Al4C4Ti (No. 164); SevenNet-l3i5 (machine-learned potential); unit cell volume 203.3 Å³; number of atoms in the cell 18
Al3Co4Fe (No. 166); r²SCAN; unit cell volume (hexagonal axes, 24 atoms) 272.2 Å³